Calculated properties

1. IrAsSe [Pca2_1]: r²SCAN vib. free energy (50 K) 37 meV per atom, vib. free energy (100 K) 35 meV per atom, vib. free energy (200 K) 21 meV per atom, vib. free energy (298 K) -4 meV per atom, vib. free energy (600 K) -121 meV per atom, vib. free energy (1000 K) -336 meV per atom
2. CuCs2F8 [C2/m]: r²SCAN electron band mass 3.70 m_0
3. Ir2RhNi [I-4m2]: r²SCAN avg. Bader charge (Ni) 0.33 e, avg. Bader charge (Rh) 0.02 e, avg. Bader charge (Ir) -0.17 e
4. La3GeN [P4/mbm]: r²SCAN+rVV10 ħω_p (intraband, unscreened) 3.11 eV, lowest principal unscreened plasma frequency 2.93 eV, energy of the lowest plasmon mode 11.24 eV, total solar absorptance of an opaque surface 53 %, visible light transmittance of a 10 nm film 30 %, hyperbolic bandwidth 0.00 eV
5. As2Cl4F6 [P4/n]: r²SCAN+rVV10 B/G 2.02, longitudinal acoustic velocity 3.00 km/s, transverse speed of sound 1.63 km/s, mean acoustic wave velocity 1.82 km/s, T_Debye 205 K, minimum lattice thermal conductivity 0.50 W/(m K)
6. glassy Ni-N-Al-B (20 at.% N, 14 at.% Al and 11 at.% B, balance Ni): r²SCAN (remark: a learned potential made the glass) mass density 6.45 g/cm^3
7. Cu2SrBaGe4 [C2/m], 2 + 2 superlattice: r²SCAN density of states within about 0.4 eV of the Fermi energy 0.367 states/eV per atom
8. CdAg2SiSe4 [I-42m]: r²SCAN and r²SCAN+rVV10 (remark: signs depend on the cell's orientation) linear electro-optic coefficient r63 2.79 pm/V, linear electro-optic coefficient r41 2.42 pm/V